Simulation summary

With DFT-r2SCAN, we obtain for ZrPd3 (space group Pm-3m) (on the lattice of TiPd3) an average nearest-neighbor distance of 2.753 Å and a mean Zr-site bond distance (CN = 12) of 2.753 Å.

With DFT-HSE06, we obtain for the lead iron niobium oxide Pb2FeNbO6 (space group Fm-3m) (remark: not the ground state; doubtful: two programs disagree under PBEsol) an average nearest-neighbor distance of 2.149 Å and a lattice constant a of 7.980 Å.

With r2SCAN+D3(BJ), we obtain for OsOBr2 (space group Immm) (on the lattice of OsOCl2) an average nearest-neighbor distance of 2.164 Å and a mean Br-site bond distance (CN = 2) of 2.485 Å.

Calculations on the (101) surface of BrCl2RbSr (space group P4/mbm) (9.4 Å thick film) with DFT-HSE06 yield an average nearest-neighbor distance of 2.917 Å, a geometric slab thickness excluding atomic radii of 8.414 Å and a shortest interatomic distance of 2.707 Å.

Calculations on a two-dimensional (2D) nanosheet of tin platinum selenide Sn2PtSe6 (space group P-31m) (thickness of 4 layers) with r2SCAN+rVV10 yield an average nearest-neighbor distance of 2.557 Å, a vertical distance between the top and bottom atoms of 21.36 Å and an average interlayer distance d of 6.127 Å.

With DFT-r2SCAN, we obtain for the (100) surface of FeCoPtNi intermetallic (space group I-4m2) (5.5 Å thick film) an average nearest-neighbor distance of 2.507 Å, a geometric slab thickness excluding atomic radii of 3.711 Å and a shortest interatomic distance of 2.471 Å.

Calculations on Zr2NbRh2 (space group Immm) (on the lattice of Zr2NbCo2) with DFT-PBEsol yield an average nearest-neighbor distance of 2.547 Å and a mean Rh-site bond distance (CN = 3) of 2.391 Å.

With DFT-r2SCAN, we obtain for VGa (space group Cmcm) (on the lattice of TaGa) an average nearest-neighbor distance of 2.525 Å and a mean V-site bond distance (CN = 11) of 2.880 Å.

Calculations on a two-dimensional (2D) nanosheet of BiIO (biaxial strain ε_∥ = +2.25%) with DFT-r2SCAN yield an average nearest-neighbor distance of 2.720 Å, a vertical distance between the top and bottom atoms of 6.028 Å, a shortest Bi–neighbor distance in the first coordination shell of 2.368 Å and a distance from Bi to its farthest first-shell neighbor of 2.368 Å.

Calculations on NaBe4P3 (space group R-3m) (on the lattice of NaBe4As3) with DFT-r2SCAN yield an average nearest-neighbor distance of 2.287 Å and a d_avg (P site to first-shell neighbours) of 2.309 Å.

With DFT-r2SCAN, we obtain for FLaSe (space group R-3m) (with the lattice vectors of LaSF) an average nearest-neighbor distance of 2.685 Å and a mean Se-site bond distance (CN = 4) of 2.897 Å.

With DFT-HSE06, we obtain for the strontium mercury fluoride SrHgF4 (space group P4/mmm) (with the lattice vectors of CaHgF4) an average nearest-neighbor distance of 2.381 Å and a mean Sr-site bond distance (CN = 8) of 2.418 Å.